Simulation summary

| Compound | Symmetry | Functional | Result |
|---|---|---|---|
| gamma-GaSe | R3m | DFT-LDA | unit cell volume (hexagonal axes, 12 atoms) 284.1 Å³; volume per atom 23.68 Å³ |
| CuNi₃Ru₄ | No. 10 | vdW-DF3-opt2 | unit cell volume 99.02 Å³; number of atoms in the cell 8; volume per atom 12.38 Å³ |